Na₂Tb₂ZrSe₆ (space group C2/m) / r²SCAN+rVV10 / mean electron effective mass 0.63 m_e
PbAu₂SiSe₄ (space group I222), same cell size and shape as BaAu₂SiSe₄ / BLYP / mean electron effective mass 0.53 m_e
Hf3N4 (space group Fd-3m) / r2SCAN / mean electron effective mass 0.33 m_e
RbSiSe₃ (space group P1̄) / r²SCAN+rVV10 / mean electron effective mass 0.88 m_e
Pb₃(AsO₄)Br₃ (space group R3m) / r²SCAN+rVV10 / mean electron effective mass 1.40 m_e
Ag4TiS4 (space group I-42m) / r2SCAN / mean electron effective mass 1.40 m_e
LaLiSTe (space group R3̄m) / PBEsol / mean electron effective mass 1.08 m_e
Ba2TiPdO6 (space group Fm-3m) / LDA (remark: doubtful) / mean electron effective mass 0.32 m_e